DFT results

formula; symmetry; theory; formation enthalpy [eV per atom]
Rb2KBF6; Fm-3m, no. 225; hybrid DFT (HSE06); -2.67
RbNaP2O6; P1, no. 1; r2SCAN+rVV10; -2.44
Th2ReN3; Immm, no. 71; r2SCAN+rVV10; -1.46
LiMgSb; P6_3mc, no. 186; r2SCAN+rVV10; -0.61
CsCuCd2Se3; P4_2/mmc, no. 131; hybrid DFT (HSE06); -0.77
Re3Os; Pm-3n, no. 223; DFT (r2SCAN); 0.20
NiGaSi; I4/mmm, no. 139; DFT (r2SCAN); -0.27
KCaGeS3; Cm, no. 8; DFT (r2SCAN); -1.43
BeHPO4·5H2O; P1, no. 1; r2SCAN+rVV10; -1.46
C15 Laves phase TaV2; -; DFT-PBE; -0.11
Cu3S2; Im-3; DFT (r2SCAN); -0.07
KCuSe; P63/mmc; r2SCAN+rVV10; -0.80